DFT results

Compound & Space group & Theory & Calculated bandgap [eV] \\
\hline
TiCo2Al5 & I4/mmm & HSE12s & 0.00 \\